{"formula": "SrBrCl", "sg": "F-43m", "xc": "PBEsol", "volume of the conventional unit cell [Å³]": 361.4, "number of formula units Z": 4}
{"formula": "fluorite-type CoSi2", "sg": "Fm-3m", "xc": "GFN1-xTB (tight binding)", "volume of the conventional unit cell (Z = 4) [Å³]": 164.2}